Sn2S3Se [R-3m] / PBE+D3(BJ) / unit cell volume (hexagonal axes) 860.4 Å³ / number of atoms in the cell 36 / volume per atom 23.90 Å³
CaLaPdGa [F-43m] / PBEsol / conventional cell volume (16 atoms) 376.1 Å³ / volume per atom 23.51 Å³
Al$_2$NP [P-3m1] / r2SCAN+rVV10 / cell volume V (4 atoms) 46.43 Å³
NaBaLaBr$_6$ [P3] / B3LYP / unit cell volume 292.9 Å³ / number of atoms in the cell 9 / volume per atom 32.55 Å³
TiAs [P6$_3$/mmc] / PET-MAD-S 1.6 (machine-learned potential) / unit-cell volume 138.4 Å³ / number of formula units Z 4
Zr$_2$TiN$_3$ [Immm] / PBE / volume of the unit cell (12 atoms) 136.5 Å³
TiSi [Cmmm] / PET-OMat-S (machine-learned potential) / unit cell volume 58.47 Å³ / number of atoms in the cell 4
RbIBrCl [R3m] / r2SCAN / cell volume (hexagonal axes, 12 atoms) 434.0 Å³
Hg$_3$(BF$_4$)F [I-4] / optB86b-vdW / volume of the unit cell (18 atoms) 481.7 Å³
TaNb$_2$B$_4$ [Immm] / r2SCAN / conventional cell volume 145.6 Å³ / number of atoms in the cell 14 / volume per atom 10.40 Å³
NaMgI$_3$ [C2/m] / r2SCAN / cell volume (Z = 4) 712.4 Å³
NaPbBiCl$_6$ [P-6] / r2SCAN+rVV10 / volume of the unit cell (9 atoms) 208.7 Å³
LiCuO2 [C2/m] / PBEsol / conventional cell volume 74.56 Å³ / number of atoms in the cell 8
LaScO$_3$ [P3m1] / PBEsol / unit cell volume 67.80 Å³ / number of formula units Z 1
CaHf2TaHg2 [P4/mmm] / r2SCAN / volume of the conventional unit cell (6 atoms) 132.6 Å³ / volume per atom 22.10 Å³
Sc$_3$MgIn$_2$ [C2/m] / r2SCAN / conventional cell volume (Z = 4) 536.6 Å³ / volume per atom 22.36 Å³
Zn$_4$SSe$_3$ [R3m] / PET-MAD-S 1.6 (machine-learned potential) / cell volume V (hexagonal axes) 526.2 Å³ / number of atoms in the cell 24
PdAu [C2/m] / r2SCAN / cell volume 129.5 Å³ / number of formula units Z 4
Nb$_{11}$WB$_{12}$ [Amm2] / r2SCAN / unit cell volume 542.9 Å³ / number of formula units Z 2
Ca$_2$NH [P-3m1] / PBEsol / cell volume 62.98 Å³ / number of atoms in the cell 4
Ba$_2$Ir$_2$I [R-3m] / PBE / cell volume V (hexagonal axes) 492.3 Å³ / number of atoms in the cell 15 / volume per atom 32.82 Å³
Ga$_2$TeSe [R3m] / PBE+D3(BJ) / cell volume (hexagonal axes) 324.2 Å³ / number of formula units Z 3
CrNiGe [P6$_3$/mmc] / r2SCAN (remark: not the ground state; doubtful) / unit cell volume 78.26 Å³ / number of formula units Z 2
La$_4$AuGaN [Cmcm] / r2SCAN / unit cell volume (28 atoms) 779.8 Å³ / volume per atom 27.85 Å³